Calculated properties

crystal, space group, system, functional, remark, result
rhombohedral NiFe₃Sb₂(PO₄)₆, R3, -, HSE06 hybrid DFT, -, maximum absolute site-projected moment within Fe spheres 4.06 μB; maximum absolute site-projected moment within Ni spheres 1.74 μB; maximum absolute site-projected moment within Sb spheres 0.15 μB; maximum absolute site-projected moment within O spheres 0.14 μB
monoclinic Ge₂SbTe₄, C2/m, sulfur interstitial defect, r²SCAN+rVV10, -, effective volume of one added sulfur atom 43.9 Å^3; difference in total cell magnetic moment (with minus without one interstitial S atom) 0.00 μB
GdCu2Si2, I4/mmm, -, r2SCAN meta-GGA, -, NN Si–Si separation 2.36 Å; first-neighbor distance r(Cu–Si) 2.38 Å; first-neighbor distance r(Gd–Si) 3.06 Å
rhombohedral LiCa₃RuO₆, R-3c, -, r2SCAN meta-GGA, -, calculated energy gap 1.55 eV
MgZn5, P6/mmm, -, r2SCAN meta-GGA, -, interband imaginary permittivity ε″ at 3 eV 15; interband imaginary permittivity ε″ at 5 eV 2.2
rhombohedral Zr₃TaRu₄, R-3m, -, r2SCAN meta-GGA, -, average imaginary part of the interband relative permittivity (800–2500 nm) 31
B₂O₃-II, -, "nitrogen-on-oxygen substitution, Wyckoff position 8b at (0.21, 0.13, 0.35)", r²SCAN with HSE06 band edges, further charges may be stable, (0/1-) charge transition level above the VBM 3.20 eV; (0/1-) charge transition level below the CBM 7.44 eV
SrO(100)/As₂Te₃(201), -, -, r²SCAN+rVV10, -, work of separation per unit area 0.324 J m-2; shortest interatomic distance across the interface 2.80 Å; interface dipole potential -0.808 eV
triclinic NiRhSe₆, P-1, -, r2SCAN meta-GGA, -, single-crystal elastic constant C11 143 GPa; single-crystal elastic constant C12 27.3 GPa; single-crystal elastic constant C13 19.0 GPa; single-crystal elastic constant C22 146 GPa; single-crystal elastic constant C23 2.5 GPa; single-crystal elastic constant C33 54.6 GPa
monoclinic C₁₀H₁₈N₂O₇, Pc, "(010) surface, terminated by H (out of CHO), with O (out of CO), HO (out of H₂O), H (out of H₂O), CH, C (out of CO), CO (out of CHO) and C beneath, from the bulk band edges", HSE06 hybrid DFT, -, surface electron affinity (EA) 1.10 eV
orthorhombic MgAgZn₂Se₄, Ama2, -, GGA-PBEsol, -, mean atomic volume 24.0 A^3/atom
rhombohedral KLaSeTe, R3m, -, WC, -, effective mass of electrons 0.63 m_0